Calculated properties

| Crystal | Symmetry | Functional | Result |
|---|---|---|---|
| TiSiO4 | Pmmm | rigid-ion Morse (force field) | unit cell volume (Z = 2) 112.7 Å³ |
| cubic europium (Eu) | Im-3m | HSE06+D3 | unit cell volume (2 atoms) 89.20 Å³ |
| tetragonal Cd$_4$SeTe$_3$ | I-42m | r2SCAN+D3(BJ)-ATM | volume of the unit cell 529.3 Å³; number of formula units Z 2 |
| tetragonal LaRhAl$_4$Si$_2$ | P4/mmm | r2SCAN+SOC | cell volume (Z = 1) 145.1 Å³ |
| orthorhombic MoMn | Cmmm | MACE-MPA-0 (machine-learned potential) | unit cell volume (Z = 2) 55.00 Å³ |
| tetragonal TaFe$_2$Ni | P4/mmm | DFT (r2SCAN) | volume of the conventional unit cell 49.76 Å³; number of atoms in the cell 4 |
| tetragonal BaCrN$_2$ | P4/nmm | DFT (r2SCAN) | cell volume V 120.2 Å³; number of formula units Z 2 |
| SnGe3S2Se2 | R3m | DFT (PBEsol) | unit cell volume (hexagonal axes) 520.1 Å³; number of formula units Z 3 |
| Ru2Pd3Sb5 | Pnma | r2SCAN+rVV10 | unit-cell volume 779.2 Å³; number of formula units Z 4; volume per atom 19.48 Å³ |
| IrSn2 | I4/mcm | PET-OMat-S (machine-learned potential) | cell volume V 245.8 Å³; number of formula units Z 4 |
| Cs2NaGaF6 | R-3m | DFT (r2SCAN) | cell volume V (hexagonal axes) 1013 Å³; number of atoms in the cell 60 |
| tetragonal TaCuGe$_2$ | P4/nmm | PET-OMat-S (machine-learned potential) | conventional cell volume 123.9 Å³; number of atoms in the cell 8 |
| PbCdS2 | P3m1 | DFT (r2SCAN) | unit cell volume 119.8 Å³; number of formula units Z 1; volume per atom 29.95 Å³ |
| orthorhombic BaPdAgSnGe | Imm2 | DFT (r2SCAN) | volume of the unit cell 239.6 Å³; number of atoms in the cell 10 |
| orthorhombic Ti$_4$CN$_3$ | Pmmm | GFN1-xTB (tight binding) | unit cell volume 74.88 Å³; number of formula units Z 1 |
| tetragonal hafnium silicon selenide (HfSiSe) | P4/nmm | PET-OMAD-S (machine-learned potential) | volume of the unit cell (6 atoms) 105.6 Å³; volume per atom 17.61 Å³ |
| tetragonal Ge$_2$HfZrO$_6$ | P4/mmm | DFT (PBE) | volume of the unit cell 139.2 Å³; number of formula units Z 1 |
| Ti2H | Pn-3m | DFT (r2SCAN) | unit-cell volume (Z = 2) 75.72 Å³; volume per atom 12.62 Å³ |
| tetragonal NiCo$_3$Ag$_3$Cu | P-4m2 | PET-OMat-S (machine-learned potential) | volume of the unit cell 108.7 Å³; number of atoms in the cell 8; volume per atom 13.59 Å³ |
| ZnSn3S4 | R-3m | DFT (PBE) | conventional cell volume (hexagonal axes) 546.6 Å³; number of atoms in the cell 24; volume per atom 22.77 Å³ |
| rhombohedral H$_4$MnAs$_3$NS$_6$ | R3 | DFT (PBEsol) | conventional cell volume (hexagonal axes) 759.4 Å³; number of formula units Z 3; volume per atom 16.88 Å³ |
| tetragonal hafnium titanate (HfTiO$_4$) | P4/mmm | PET-OMat-S (machine-learned potential) | volume of the unit cell (6 atoms) 61.11 Å³ |
| BaLaMg2 | P4/mmm | MS0 | unit-cell volume 141.0 Å³; number of atoms in the cell 4 |
| tetragonal TiMoVCrC$_2$ | P4mm | LAK | volume of the conventional unit cell 68.84 Å³; number of formula units Z 1 |